Simulation summary

| compound | space group | method | remark | result |
|---|---|---|---|---|
| Sn2HfN4 | #11 | SCAN | - | cell volume (Z = 2) 228.8 Å³ |
| Hf3C2 | #127 | MS1 | - | unit-cell volume 133.3 Å³; number of formula units Z 2 |
| Rh3IrTa12 | #202 | PBEsol | - | unit-cell volume (64 atoms) 1069 Å³; volume per atom 16.70 Å³ |
| Sn8CuAu | #21 | SevenNet-l3i5 (machine-learned potential) | - | cell volume 509.5 Å³; number of atoms in the cell 20; volume per atom 25.47 Å³ |
| Fe2Y2O5 | #84 | r2SCAN | doubtful | conventional cell volume (Z = 2) 220.8 Å³; volume per atom 12.27 Å³ |
| AlMgNaB14C6N8 | #143 | r2SCAN | - | conventional cell volume (31 atoms) 292.0 Å³; volume per atom 9.420 Å³ |
| H2Pb2SOI2 | #8 | optPBE-vdW | - | unit-cell volume (Z = 2) 423.0 Å³; volume per atom 26.44 Å³ |
| Pd4SiGe3 | #6 | PBEsol | - | unit-cell volume 124.1 Å³; number of formula units Z 1 |
| GaInN2 | #156 | PET-OMat-S (machine-learned potential) | - | unit-cell volume 55.62 Å³; number of atoms in the cell 4; volume per atom 13.91 Å³ |
| RuNiPd8V2 | #12 | r2SCAN | - | unit-cell volume (24 atoms) 336.2 Å³; volume per atom 14.01 Å³ |
| Ru7La3 | #11 | r2SCAN | - | conventional cell volume (Z = 8) 1674 Å³; volume per atom 20.92 Å³ |
| FeK2O3 | #15 | r2SCAN | - | unit-cell volume (Z = 4) 362.6 Å³ |
| In5CuAu4 | #156 | PBEsol | - | cell volume V (10 atoms) 221.7 Å³; volume per atom 22.17 Å³ |
| Zr5Ba4O8N4 | #139 | r²SCAN+rVV10 | - | conventional cell volume 641.8 Å³; number of formula units Z 2 |
| ZnEuSrN2 | #107 | r2SCAN | - | cell volume 179.9 Å³; number of atoms in the cell 10 |
| In2ZnAg2S5 | #8 | PET-MAD-S 1.6 (machine-learned potential) | - | unit cell volume (20 atoms) 469.5 Å³; volume per atom 23.48 Å³ |
| GaCdSbTe | #160 | r²SCAN+rVV10 | - | volume of the unit cell (hexagonal axes, Z = 3) 376.0 Å³ |
| MgYCu2 | P63/mmc | LDA | - | volume of the conventional unit cell 138.5 Å³; number of formula units Z 2 |
| Cs2Te2 | #55 | r²SCAN+rVV10 | - | unit cell volume (Z = 2) 350.0 Å³ |
| HfCdSi2O7 | #5 | MACE-MPA-0 (machine-learned potential) | - | unit cell volume 277.5 Å³; number of formula units Z 2; volume per atom 12.61 Å³ |
| LiAgCl2 | P4/mmm | vdW-DF | - | unit cell volume (4 atoms) 88.15 Å³ |
| PbSiGe2 | #160 | PET-OMat-S (machine-learned potential) | - | conventional cell volume (hexagonal axes, 12 atoms) 327.6 Å³ |
| HgAg2GeSe2Te2 | #42 | PBEsol | - | cell volume 913.2 Å³; number of atoms in the cell 32; volume per atom 28.54 Å³ |
| ZrCrNb2C4 | C2/m | MACE-MPA-0 (machine-learned potential) | - | volume of the conventional unit cell 178.8 Å³; number of atoms in the cell 16 |